{"formula": "Ti3Co4Cu", "sg": "R-3m", "xc": "revTPSS", "volume of the unit cell (hexagonal axes, 24 atoms) [Å³]": 291.6, "volume per atom [Å³]": 12.15}
{"formula": "Ba2FeTiO6", "sg": "I4/mmm", "xc": "r2SCAN", "cell volume V (20 atoms) [Å³]": 254.4}